{"formula": "Sn₆Mn₄La", "sg": "I4̄2m", "xc": "r²SCAN", "remark": "metallic, and in good metals electrons carry most of the heat", "bulk over shear modulus": 1.43, "longitudinal sound speed [km/s]": 3.50, "transverse sound speed [km/s]": 2.10, "mean sound speed [km/s]": 2.33, "Debye temperature [K]": 246, "minimum lattice thermal conductivity [W/(m K)]": 0.54}
{"formula": "CuAlSeS", "sg": "Cc", "case": "at 300 K", "xc": "r²SCAN", "lattice thermal conductivity (a) [W/(m K)]": 5.8, "lattice thermal conductivity (b) [W/(m K)]": 5.1, "lattice thermal conductivity (c) [W/(m K)]": 6.2}
{"formula": "PbAlO(AsO4)", "sg": "C2/c", "xc": "HSE06", "calculated least direct gap [eV]": 4.75, "calculated band gap with spin-orbit coupling [eV]": 4.34, "calculated least direct gap with spin-orbit coupling [eV]": 4.53}
{"formula": "BiAg₅Sc₆", "sg": "Immm", "xc": "r²SCAN", "interband ε2 (3 eV)": 10, "interband ε2 (5 eV)": 5.7}
{"formula": "LaNbSn", "sg": "P4/nmm", "xc": "r²SCAN", "sizes of spin moments (with spin-orbit coupling, La) [μB]": 0.24, "net spin moment (with spin-orbit coupling) [μB per formula unit]": 0.63}
{"formula": "PbAgCe", "sg": "P6₃mc", "xc": "r²SCAN", "volume [Å³ per atom]": 26.8}
{"formula": "BiInAu₄Sb₂", "sg": "I4/mmm", "xc": "r²SCAN", "reflectance (450 nm) [%]": 83, "reflectance (550 nm) [%]": 80, "reflectance (633 nm) [%]": 80, "reflectance (650 nm) [%]": 80}
{"formula": "Sr₁₂As₅N₂", "sg": "C2/m", "xc": "r2SCAN+rVV10", "elastic constant (C44) [GPa]": 9.4, "elastic constant (C55) [GPa]": 21.1, "elastic constant (C66) [GPa]": 16.5, "elastic constant (C15) [GPa]": -1.3, "elastic constant (C25) [GPa]": 0.7, "elastic constant (C35) [GPa]": 1.4}